Computed values

chalcopyrite BeGeAs<sub>2</sub> by HSE06 + spin-orbit coupling -> 600 K thermoelectric power (TEP) without doping 65 μV/K, 900 K thermoelectric power (TEP) without doping 63 μV/K
Ag2InGaTe2Se2 in C2 by r2SCAN + spin-orbit coupling (remark: The undoped crystal's own electrons and holes change the coefficient by 10 μV/K or more up to 10¹⁸ per cm³ at 600 K and up to 10¹⁹ at 900 K, and the second set's often at heavier doping and lower temperature too. Those values, of which some even have their sign reversed, hang on the gap, and on giving electrons and holes the same relaxation time. r2SCAN usually makes a gap too narrow. HSE06 gives these bands a gap of 0.99 eV) -> intrinsic thermopower along the third most conductive direction at 300 K -734 μV/K, intrinsic thermopower along the third most conductive direction at 600 K -359 μV/K, intrinsic thermopower along the third most conductive direction at 900 K -241 μV/K
AgAl<sub>3</sub>As<sub>2</sub>Se<sub>2</sub> in P-4m2 by r2SCAN + spin-orbit coupling -> 900 K thermoelectric power (TEP) without doping -640 μV/K
wurtzite InP in P6<sub>3</sub>mc by HSE06 + spin-orbit coupling -> intrinsic Seebeck coefficient along the a axis at 900 K -581 μV/K, undoped thermopower at 900 K with ∇T along c -669 μV/K
InAs by HSE06 + spin-orbit coupling -> 300 K thermoelectric power (TEP) without doping -447 μV/K, 600 K thermoelectric power (TEP) without doping -218 μV/K, 900 K thermoelectric power (TEP) without doping -147 μV/K
Cu<sub>3</sub>Ta<sub>7</sub>O<sub>19</sub> in P6<sub>3</sub>/m by r2SCAN + spin-orbit coupling (remark: The undoped crystal's own electrons and holes change the coefficient by 10 μV/K or more up to 10¹⁸ per cm³ at 900 K, and the second set's often at heavier doping and lower temperature too. Those values hang on the gap, and on giving electrons and holes the same relaxation time. r2SCAN usually makes a gap too narrow. In the DFT code and without spin-orbit coupling, HSE06 gives these bands a gap of 2.45 eV) -> intrinsic Seebeck coefficient along the a axis at 900 K -378 μV/K
Sc<sub>2</sub>SiS in R-3m by HSE06 + spin-orbit coupling -> 300 K thermoelectric power (TEP) without doping -4 μV/K, 600 K thermoelectric power (TEP) without doping -8 μV/K, 900 K thermoelectric power (TEP) without doping -12 μV/K
As<sub>2</sub>Te<sub>2</sub>Se in R-3m by HSE06 + spin-orbit coupling -> intrinsic Seebeck coefficient along the a axis at 600 K -245 μV/K, intrinsic Seebeck coefficient along the a axis at 900 K -157 μV/K, undoped thermopower at 600 K with ∇T along c 338 μV/K, undoped thermopower at 900 K with ∇T along c 186 μV/K
AgCd<sub>2</sub>InS<sub>4</sub> in I-42m by r2SCAN + spin-orbit coupling (remark: The undoped crystal's own electrons and holes change the coefficient by 10 μV/K or more up to 10¹⁸ per cm³ at 900 K, and the second set's often at heavier doping and lower temperature too. Those values hang on the gap, and on giving electrons and holes the same relaxation time. r2SCAN usually makes a gap too narrow. HSE06 gives these bands a gap of 1.77 eV) -> 600 K thermoelectric power (TEP) without doping -712 μV/K, 900 K thermoelectric power (TEP) without doping -477 μV/K
Ba3Si2P4 in C2/c by HSE06 + spin-orbit coupling -> 600 K thermoelectric power (TEP) without doping -586 μV/K, 900 K thermoelectric power (TEP) without doping -459 μV/K
BaNiC<sub>2</sub> in Amm2 by r2SCAN + spin-orbit coupling (remark: The undoped crystal's own electrons and holes change the coefficient by 10 μV/K or more up to 10¹⁸ per cm³ at 300 K, up to 10²⁰ at 600 K and up to 10²⁰ at 900 K, and the second set's often at heavier doping and lower temperature too. Those values, of which some even have their sign reversed, hang on the gap, and on giving electrons and holes the same relaxation time. r2SCAN usually makes a gap too narrow. HSE06 gives these bands a gap of 0.77 eV) -> 300 K thermoelectric power (TEP) without doping -77 μV/K, 600 K thermoelectric power (TEP) without doping -81 μV/K, 900 K thermoelectric power (TEP) without doping -79 μV/K
BiCuO<sub>2</sub> in P2<sub>1</sub>/m by HSE06 + spin-orbit coupling -> thermoelectric power of the undoped crystal along its lowest-resistivity direction at 900 K -827 μV/K, intrinsic thermopower along the second most conductive direction at 900 K -377 μV/K, intrinsic thermopower along the third most conductive direction at 900 K -637 μV/K
ordered Cd<sub>0.5</sub>Zn<sub>0.5</sub>Se in Cm by HSE06 + spin-orbit coupling -> 900 K thermoelectric power (TEP) without doping -706 μV/K
AgPS in Pnma by r2SCAN + spin-orbit coupling (remark: The undoped crystal's own electrons and holes change the coefficient by 10 μV/K or more up to 10¹⁹ per cm³ at 600 K and up to 10²⁰ at 900 K, and the second set's often at heavier doping and lower temperature too. Those values, of which some even have their sign reversed, hang on the gap, and on giving electrons and holes the same relaxation time. r2SCAN usually makes a gap too narrow. HSE06 gives these bands a gap of 0.89 eV) -> undoped thermopower at 300 K with ∇T along c 306 μV/K, undoped thermopower at 600 K with ∇T along c 204 μV/K, undoped thermopower at 900 K with ∇T along c 175 μV/K
Zr<sub>3</sub>Ni<sub>2</sub>Pd<sub>2</sub>Sb<sub>4</sub> in Pm by HSE06 + spin-orbit coupling -> 300 K thermoelectric power (TEP) without doping -17 μV/K, 600 K thermoelectric power (TEP) without doping -20 μV/K, 900 K thermoelectric power (TEP) without doping -23 μV/K
AgAsS in Pnma by HSE06 + spin-orbit coupling -> intrinsic Seebeck coefficient along the a axis at 600 K 143 μV/K, intrinsic Seebeck coefficient along the a axis at 900 K 230 μV/K, undoped b-axis Seebeck coefficient at 600 K -184 μV/K, undoped b-axis Seebeck coefficient at 900 K -210 μV/K